Computed values

Task: estimate the SCAN+rVV10 result for tetragonal AgAl₄Si (P4/mmm, No. 123).
Answer: unit cell volume (6 atoms) 107.3 Å³

Q: What does PBE+D3 give for D8m Cr₅Si₃?
A: The unit cell volume is 365.1 Å³ and the number of formula units Z is 4.

Task: estimate the GGA-PBEsol result for orthorhombic FeGe₂ (Fmmm, No. 69).
Answer: volume of the unit cell 329.8 Å³ and number of atoms in the cell 24

Q: What does rev-vdW-DF2 give for elpasolite Cs₂NaSbCl₆?
A: The unit cell volume (40 atoms) is 1240 Å³.